Calculated properties

We ran DFT (r2SCAN) on amorphous Ti40Al35C25 (remark: a learned potential made the glass) and found that its 300 K resistivity by the Kubo-Greenwood (KG) method is 221 μΩ·cm.

We ran DFT (r2SCAN) on Ni56P16Ta28 amorphous alloy (remark: a learned potential made the glass) and found that its 300 K resistivity by the Kubo-Greenwood (KG) method is 197 μΩ·cm.